crystal; method; remark; result
largely disordered LuPt on amorphous HfO2; DFT-r2SCAN; "a learned potential made the glass; this method failed its lab check"; metal gate effective work function 3.531 eV
Mo3Ti on amorphous SiO2; DFT-r2SCAN; a learned potential made the glass; "metal gate effective work function 4.015 eV; workfunction of the detached gate metal 3.754 eV; ideal work of separation with unrelaxed surfaces 2.448 J/m2"
TaZr on amorphous HfO2; DFT-r2SCAN; "a learned potential made the glass; this method failed a lab check: effective work function on HfO₂"; metal gate effective work function 3.556 eV
Al2O3 covered by crystalline Nb3ZrC4, interfacial oxygen 2 nm⁻²; DFT-r2SCAN; "a learned potential made the glass; this method failed its lab check"; metal gate effective work function 5.134 eV